First-principles data

At the r2SCAN level, InSr2Ba [#71] shows a magnetisation of 0.047 T and a spin polarisation at Fermi level of 36 %.
At the r2SCAN level, GaZnLa3 [#63] shows a magnetisation of 0.091 T and a spin polarisation at Fermi level of 27 %.
At the r2SCAN+rVV10 level, C16H12NiO12 [#2] shows a magnetisation of 0.064 T.
According to r2SCAN, CuYEuSeS2 [#63] has a magnetisation of 0.60 T.